First-principles data

Calculations on EuPdGa₃ (Cmcm, orthorhombic) with r2SCAN yield an atomic volume of 19.4 Å3/atom.
Calculations on Ag2ZnSnS4 (I-42m) with MS-PBEl yield an atomic volume of 23.4 Å3/atom.
With r2SCAN, we obtain for the 119Sn Mössbauer spectrum of SrMg2AuSn (I4mm) a Sn isomer shift δ (vs. CaSnO₃ or SnO₂) of 1.91 mm/s, a ΔE_Q(Sn) of -1.03 mm/s, a principal component of the electric field gradient at the tin site of 12.4 ×10²¹ V/m² and a η_Q(Sn) of 0.00.
Calculations on the orthorhombic Sr₂Si(001)/tetragonal ThOTe(001) heterointerface with r2SCAN+rVV10 with HSE06 band edges yield a hole barrier from Sr₂Si into ThOTe of 0.79 eV and an electron barrier from ThOTe into Sr₂Si of 1.04 eV.
Calculations on La₂Zr₂O₅Se₂ (I4/mmm, tetragonal) (at a temperature of 300 K) with r2SCAN yield a median heat-carrier speed in the least thermally conductive direction of 1.9 km s⁻¹ and a median lifetime of heat-carrying phonons along the direction of lowest thermal conductivity of 30 ps.
With PET-OMat-S+D3(BJ) (machine-learned potential), we obtain for Li₃H₃I₂ClBr₃ (Cm, monoclinic) a heat of formation of -1.05 eV atom⁻¹.
With r2SCAN, we obtain for TmPtSi (Pnma) an imaginary part of the interband dielectric function at 0.5 eV of 35, an imaginary part of the interband dielectric function at 0.75 eV of 23, an imaginary part of the interband dielectric function at 1 eV of 18, an imaginary part of the interband dielectric function at 1.25 eV of 16, an imaginary part of the interband dielectric function at 1.5 eV of 20 and an imaginary part of the interband dielectric function at 2 eV of 14.
With r2SCAN+rVV10, we obtain for Bi₃S₄ (R-3m, rhombohedral) a (ρλ)_max (worst transport axis) of 175 ×10⁻¹⁶ Ω m².
With r2SCAN, we obtain for K₃Al₂H₉ (P6₃/mmc, hexagonal) an atomic volume of 14.0 Å3/atom.
With r2SCAN+rVV10, we obtain for C24H36N2O6 (P-1) an average net Bader charge per C atom of 0.15 e, an average net Bader charge per H atom of 0.18 e, an average net Bader charge per O atom of -1.28 e and an average net Bader charge per N atom of -1.19 e.
Calculations on a potassium-for-barium substitution in Ba₅SnTe₆ (C2/m, monoclinic) (2a site (0, 0, 0), most favorable growth conditions for the defect) with r2SCAN+rVV10 with HSE06 band edges (remark: further charges may be stable) yield a ΔH_f (E_F = E_VBM + E_g/2) of -0.16 eV.
With r2SCAN, we obtain for Tl₂Pt₂O₇ pyrochlore (at a temperature of 300 K) a phonon thermal conductivity of 10 W/(m K), a κ_L (isotopically pure) of 10 W/(m K), a lattice thermal conductivity at a grain size of 100 nm of 5.1 W/(m K), a lattice thermal diffusivity of 3.9 mm²/s, a constant-volume volumetric heat capacity ρc_v of 2.61 MJ/(m³ K) and a heat-capacity-weighted anharmonic linewidth-to-frequency ratio in percent of 1.0.
With r2SCAN+SOC, we obtain for YAgMgTe₃ (P2₁/m, monoclinic) (remark: The undoped crystal's own electrons and holes change the coefficient by 10 μV/K or more up to 10¹⁸ per cm³ at 600 K and up to 10¹⁹ at 900 K, and the second set's often at heavier doping and lower temperature too. Those values, of which some even have their sign reversed, hang on the gap, and on giving electrons and holes the same relaxation time. r2SCAN usually makes a gap too narrow. HSE06 gives these bands a gap of 0.89 eV) an undoped σ/τ along the least conducting axis at 300 K of 3.7e-06 ×10¹⁸ per Ω m s, an undoped σ/τ along the least conducting axis at 600 K of 0.0037 ×10¹⁸ per Ω m s and an undoped σ/τ along the least conducting axis at 900 K of 0.047 ×10¹⁸ per Ω m s.
With r2SCAN, we obtain for the beryllium–vacancy complex (Be_Ga–V_Ga) in zinc-blende gallium arsenide (remark: Be_Ga–v_Ga can rearrange into a lower defect) a ΔE relative to the closest pair (lowest found, q = -4, d = 5.67 Å) of -0.32 eV.
Calculations on CrV2Te3Se (Cm) with HSE06 yield a computed smallest direct gap of 0.58 eV.
Calculations on BaAuZn2Si (I4mm) with PBEsol yield a lowest optical phonon frequency at Γ (imaginary shown as negative) of 80.90 1/cm.